Formula, Space group, Theory, Result
Li1 O1 S1 Tl1, No. 129, LDA, unit cell volume 120.9 Å³; number of formula units Z 2
Cu4 Ga2 Sc1 Zr1, No. 187, r2SCAN, unit cell volume (8 atoms) 121.0 Å³; volume per atom 15.12 Å³